{"compound": "Pd2Ca2Ge", "space_group": "Fdd2", "method": "r2SCAN meta-GGA", "ρ (I ∥ a) at 300 K [uOhm cm]": 61, "b-axis resistivity at 300 K [uOhm cm]": 50, "resistivity ρ_c at T = 300 K [uOhm cm]": 250}
{"compound": "Au2CuLa4Sb8", "space_group": "I-42m", "method": "r²SCAN+rVV10", "density of states at the Fermi level with spin-orbit coupling [per eV per atom]": 0.36}
{"compound": "SiS", "space_group": "Cmc2_1", "system": "+2% biaxial strain in the (010) plane", "method": "HSE06+D3(BJ)", "V/N [A^3/atom]": 22}
{"compound": "Zn2Ag2Sr3P4", "space_group": "P-3m1", "method": "r2SCAN meta-GGA", "V/N [A^3/atom]": 22}
{"compound": "XeF2", "space_group": "I4/mmm", "system": "+0.75% uniaxial strain along [001]", "method": "HSE06+D3", "computed VBM–CBM gap [eV]": 4.8}
{"compound": "Ga5N3PAs", "space_group": "Imm2", "method": "r2SCAN meta-GGA", "volumetric mass density [g/cm3]": 5.540, "avg. NN distance r_NN [angstrom]": 2.105, "length of lattice vector a [angstrom]": 3.517, "lattice parameter b [angstrom]": 3.518, "lattice parameter c [angstrom]": 24.06, "mean distance between the Ga site and its first-shell neighbors [angstrom]": 2.117}
{"compound": "GaYLa2", "space_group": "Cmcm", "method": "r2SCAN meta-GGA", "saturation magnetic polarisation J_s [T]": 0.053, "Fermi-level spin polarization [%]": 24}
{"compound": "Ga3MnY3", "space_group": "C2/m", "method": "r2SCAN meta-GGA", "saturation magnetic polarisation J_s [T]": 0.21, "Fermi-level spin polarization [%]": -6}
{"compound": "HgZn5S4Te2", "space_group": "R3", "system": "+4.5% shear strain between [11-20] and [0001]", "method": "r2SCAN meta-GGA", "lowest optical phonon frequency at Γ (imaginary shown as negative) [cm^-1]": 40.05}
{"compound": "BaGeS2O8", "space_group": "R-3m", "method": "r2SCAN meta-GGA", "B/G": 3.20, "longitudinal sound velocity v_L [km/s]": 4.53, "S-wave velocity V_S [km/s]": 2.13, "Debye sound velocity v_D [km/s]": 2.39, "θ_Debye [K]": 303, "minimal lattice thermal conductivity (k_min) [W/m·K]": 0.89}
{"compound": "SrWO4", "space_group": "P2/c", "system": "(010) surface, 11.6 Å film", "method": "PET-OMat-S (machine-learned potential)", "E_surf [J m-2]": 0.6}
{"compound": "CdMgSSe", "space_group": "P3m1", "method": "WC", "computed VBM–CBM gap [eV]": 1.6}
{"compound": "CeCd3", "space_group": "Fm-3m", "method": "r2SCAN meta-GGA", "average atomic basin volume of cerium from Bader analysis [Å3]": 22.7, "average atomic basin volume of cadmium from Bader analysis [Å3]": 24.9}
{"compound": "PtIrZrMg", "space_group": "I-4m2", "method": "r2SCAN meta-GGA", "density of states at the Fermi energy [per eV per atom]": 0.25}
{"compound": "double perovskite OsLa2NaO6(010)", "system": "top layer O, then O and La", "method": "r2SCAN meta-GGA", "Δz of surface O (positive away from the slab center) [angstrom]": -0.33}
{"compound": "Zr3Au2Ga4", "space_group": "C2/m", "method": "r2SCAN meta-GGA", "elastic stiffness constant C11 [GPa]": 224, "elastic stiffness constant C12 [GPa]": 104, "elastic stiffness constant C13 [GPa]": 72.6, "elastic stiffness constant C22 [GPa]": 231, "elastic stiffness constant C23 [GPa]": 96.9, "elastic stiffness constant C33 [GPa]": 211}
{"compound": "Al2Au4CuSr", "space_group": "R-3m", "method": "r2SCAN meta-GGA", "R at λ = 450 nm [%]": 60, "R at λ = 550 nm [%]": 76, "R at λ = 633 nm [%]": 76, "R at λ = 650 nm [%]": 77}
{"compound": "UNa3O4", "space_group": "I4/mmm", "method": "r²SCAN+U", "E_hull [meV atom⁻¹]": 0.0, "volumetric mass density [g/cm3]": 5.82}
{"compound": "Y2BaS4", "space_group": "Cmcm", "method": "r²SCAN+rVV10", "shear modulus μ [GPa]": 34.3, "E [GPa]": 87.7, "Poisson's ratio": 0.28, "volumetric mass density [g/cm3]": 4.10, "bulk modulus under hydrostatic loading [GPa]": 66.7, "universal anisotropic index": 0.39, "measured": "Y2BaS4 (CaFe2O4 type, Pnma): density 4.03 g/cm³ (X-ray density)"}
{"compound": "tetragonal BiOBr", "space_group": "P4/nmm", "system": "(001) surface", "method": "r²SCAN+rVV10", "surface electron affinity (semilocal DFT) [eV]": 4.72, "VBM depth below vacuum (semi-local functional) [eV]": 7.22, "measured": "BiOBr (P4/nmm): surface ionisation energy 5.94 eV (as-prepared powder, UPS)"}
{"compound": "PtNi2Ta2", "space_group": "P4/mbm", "method": "r2SCAN meta-GGA", "V_zz(Ta) [×10²¹ V/m²]": 12.9, "absolute value of the nuclear quadrupole coupling constant of tantalum [MHz]": 988, "highest pure quadrupole resonance frequency of tantalum [MHz]": 195, "V_zz(Ni) [×10²¹ V/m²]": 5.84, "(V_xx − V_yy)/V_zz at the Ni site": 0.10}
{"compound": "Cu3Co3Fe2", "space_group": "P-4m2", "method": "EAM (force field)", "Hill-averaged shear modulus G_H [GPa]": 49.75, "Young's modulus (Voigt–Reuss–Hill average) [GPa]": 132.2, "elastic tensor component C11 [GPa]": 156.4, "elastic tensor component C12 [GPa]": 113.2, "elastic tensor component C13 [GPa]": 115.7, "elastic tensor component C33 [GPa]": 154.2}
{"compound": "ZnMg2O3", "space_group": "Cc", "method": "r2SCAN meta-GGA", "wavenumber of the highest-lying longitudinal polar phonon [cm^-1]": 680}
{"compound": "SiP2O7", "space_group": "P6_3/m", "system": "N substituting for O, site 2c at 1/3 2/3 0.25, in the growth that favours it most", "method": "r²SCAN with HSE06 band edges", "defect formation energy ΔH_D,q (q = 0, E_F = E_V) [eV]": 2.39, "defect formation energy ΔH_D,q (q = -1, E_F = E_V) [eV]": 4.94}